{"compound": "ZnThN2", "space_group": "R-3m", "system": "temperature: 300", "method": "r2SCAN meta-GGA", "r2SCAN-BTE phonon thermal conductivity at 300 K, maximised over all directions [W/(m·K)]": 24.26, "smallest principal value of the lattice thermal conductivity tensor at 300 K from the Boltzmann transport equation with r²SCAN [W/(m·K)]": 21.08, "κL,max/κL,min at 300 K (r2SCAN, BTE)": 1.15, "average lattice thermal conductivity κL at 300 K without isotope scattering (Boltzmann transport equation, r2SCAN) [W/(m·K)]": 22.56, "r2SCAN Boltzmann-equation mean phonon linewidth relative to frequency at 300 K [%]": 1.5, "wave-like tunneling fraction of the lattice thermal conductivity at 300 K from the Boltzmann transport equation with r2SCAN [%]": 1}
{"compound": "antiperovskite Fe3SnN", "space_group": "Pm-3m", "method": "r2SCAN meta-GGA", "ρ [g/cm³]": 8.32, "energy above the convex hull of competing phases [meV/atom]": 149, "cohesive energy Ec [eV per atom]": 4.33, "DOS(EF) [per eV per atom]": 0.58}
{"compound": "Na2BrCl", "space_group": "P4/mmm", "method": "LAK", "energy of mixing ΔE_mix (reference states: NaBr and NaCl, both in space group Fm-3m) [meV/atom]": 8.875, "ν_VRH": 0.232}
{"compound": "rhombohedral intermetallic RbZn4Bi3", "space_group": "R-3m", "method": "DFT (PBE)", "ρ [g/cm³]": 6.56, "energy above the convex hull of competing phases [meV/atom]": 91, "cohesive energy Ec [eV per atom]": 1.62, "DOS(EF) [per eV per atom]": 0.23}
{"compound": "orthorhombic ordered Ba0.5Sr0.5HfO3", "space_group": "Pmm2", "system": "+1% biaxial strain in the (100) plane", "method": "PBE+rVV10L", "CBM effective mass [m_0]": 0.49}
{"compound": "trigonal intermetallic TiPtAl2", "space_group": "P3m1", "method": "PET-MAD-S 1.6 (machine-learned potential)", "cell volume per atom [Å³/atom]": 15.6}
{"compound": "cubic MgPb3Se4 (magnesium lead selenide)", "space_group": "Pm-3m", "method": "r2SCAN meta-GGA", "cell volume per atom [Å³/atom]": 27.7}
{"compound": "orthorhombic In2Te5 (indium telluride)", "space_group": "Cmc21", "system": "nanosheet, 2 layers", "method": "PBE+D3(BJ)", "cleaving energy [J m-2]": 0.40}